{"compound": "Cu5CoAs2Se4", "space_group": "P-6m2", "method": "r2SCAN meta-GGA", "remark": "the magnetic order is undecided", "net magnetic moment [μB/formula unit]": 2.60}
{"compound": "AlFeAg2F7", "space_group": "Imma", "method": "PBE+U", "magnetic moment [μB/formula unit]": 0.00}
{"compound": "Rh2USi2", "space_group": "Fmmm", "method": "DFT (PBEsol)", "total spin moment per formula unit [μB]": 0.00}
{"compound": "IrBa3O6", "space_group": "C2/m", "method": "r2SCAN meta-GGA", "total magnetic moment [μB per formula unit]": 0.00}
{"compound": "FeVSb", "space_group": "P6_3/mmc", "method": "HSE06 hybrid DFT", "remark": "other calculations of this phase find no net moment", "magnetic moment [μB/formula unit]": 3.86}
{"compound": "Fe6TaTi", "space_group": "R-3m", "method": "r2SCAN meta-GGA", "total moment μ_tot [μB per formula unit]": 11.95}
{"compound": "Pb2CaO2Br2", "space_group": "C2/m", "method": "optB86b-vdW", "magnetic moment [μB/formula unit]": 0.00}
{"compound": "Ga4FeScSi", "space_group": "P4/mmm", "method": "r2SCAN meta-GGA", "total moment μ_tot [μB per formula unit]": 0.00}
{"compound": "stolzite (lead tungstate)", "method": "r2SCAN meta-GGA", "magnetic moment [μB/formula unit]": 0.00}
{"compound": "Ga6Cu2UTh", "space_group": "P4mm", "method": "DFT (PBE)", "magnetic moment per formula unit [μB]": 2.80}
{"compound": "trirutile VTa2O6", "method": "PBEsol+SOC", "remark": "not the ground state", "net magnetic moment [μB per formula unit]": 2.99}
{"compound": "Hf4CrN5", "space_group": "I4/m", "method": "RPBE", "remark": "another spin order may be lower", "total spin moment [μB/formula unit]": 2.20}